YInGeS4 in P21; r2SCAN+rVV10; average Bader charge of Y 2.04 e; average Bader charge of In 0.76 e; average Bader charge of Ge 1.37 e; average Bader charge of S -1.04 e
CaCu5-type LaCu<sub>5</sub>; r2SCAN meta-GGA; average Bader charge of La 1.48 e; average Bader charge of Cu -0.30 e
LaMg<sub>2</sub>Ga<sub>6</sub> in No. 191; r2SCAN meta-GGA; average Bader charge of La 1.39 e; average Bader charge of Mg 1.54 e; average Bader charge of Ga -0.74 e
TaNi<sub>6</sub>Al in No. 194; r2SCAN meta-GGA; average Bader charge of Ta 1.32 e; average Bader charge of Ni -0.56 e; average Bader charge of Al 2.06 e
HfZrCo in No. 46; r2SCAN meta-GGA; average Bader charge of Hf 0.83 e; average Bader charge of Zr 0.99 e; average Bader charge of Co -1.82 e
Y2RuIr3Ge4 in P-4m2; r2SCAN meta-GGA; average Bader charge of Y 1.83 e; average Bader charge of Ru -0.56 e; average Bader charge of Ir -1.35 e; average Bader charge of Ge 0.24 e
Y<sub>4</sub>GaGeN in No. 63; r2SCAN meta-GGA; average Bader charge of Y 1.65 e; average Bader charge of Ga -2.30 e; average Bader charge of Ge -2.28 e; average Bader charge of N -2.00 e
Ba<sub>2</sub>ScWO<sub>6</sub> in No. 12; r2SCAN+U; average Bader charge of Ba 1.61 e; average Bader charge of Sc 2.02 e; average Bader charge of W 2.83 e; average Bader charge of O -1.34 e
Ac<sub>2</sub>PH<sub>2</sub>Br in No. 164; r2SCAN meta-GGA; average Bader charge of Ac 1.96 e; average Bader charge of P -1.77 e; average Bader charge of H -0.68 e; average Bader charge of Br -0.79 e
HfP<sub>2</sub>Se<sub>6</sub> in No. 43; r2SCAN+rVV10; average Bader charge of Hf 2.08 e; average Bader charge of P 0.42 e; average Bader charge of Se -0.49 e
C<sub>30</sub>H<sub>25</sub>BBr<sub>3</sub>N<sub>6</sub>Tl in No. 146; r2SCAN+rVV10; average Bader charge of Tl 0.72 e; average Bader charge of B 2.19 e; average Bader charge of C 0.07 e; average Bader charge of N -0.91 e; average Bader charge of H 0.03 e; average Bader charge of Br -0.07 e
BaNiIn<sub>4</sub> in No. 63; r2SCAN meta-GGA; average Bader charge of Ba 1.12 e; average Bader charge of Ni -0.61 e; average Bader charge of In -0.13 e